Compound; Space group; Theory; Wavelength (dip in reflectance) [nm]; Reflectance (dip in reflectance) [%]
Ba4MgSn3O12; No. 229; DFT (r2SCAN); 700; 2
Ba2Pd6GaP; R-3m; DFT (r2SCAN); 600; 47
La2Cu5Si3; Ibam; DFT (r2SCAN); 520; 40
ordered Sr0.5Ca0.5NiP; No. 164; DFT (r2SCAN); 590; 46
Heusler YPd2Pb; -; DFT (r2SCAN); 460; 26
MgHf4Rh5; No. 123; DFT (r2SCAN); 440; 34
SrLa2Pd4Ge4; No. 71; DFT (r2SCAN); 430; 33
Y3Ni4Si4; No. 71; DFT (r2SCAN); 420; 30
Ti2IrPd; No. 225; DFT (r2SCAN); 500; 36
ordered La3IrSe1.5S0.5; No. 12; r2SCAN+rVV10; 670; 19
NiCuZn2; No. 225; DFT (r2SCAN); 540; 43
LaMgPt; No. 62; DFT (r2SCAN); 400; 37
Sr3Pt2P3; Cmcm; DFT (r2SCAN); 640; 33
Hf2ReRh; No. 225; DFT (r2SCAN); 460; 43
Ca2GaSnN; No. 11; DFT (r2SCAN); 670; 37
Y2Ni2Te; No. 187; DFT (r2SCAN); 570; 39
Sc6Ru5Au; No. 71; DFT (r2SCAN); 460; 38
YNiPdGe2; I-4m2; DFT (r2SCAN); 570; 39
Sc4NiAu3; No. 123; DFT (r2SCAN); 500; 29
Zr3TiN; No. 221; DFT (r2SCAN); 460; 46
Zr5NbRh4; P4/mmm; DFT (r2SCAN); 450; 42
BaSr2In6; No. 191; DFT (r2SCAN); 520; 39
Y2Cu4ZnSi3; No. 115; DFT (r2SCAN); 520; 40
MoCoZn2; No. 99; DFT (r2SCAN); 480; 54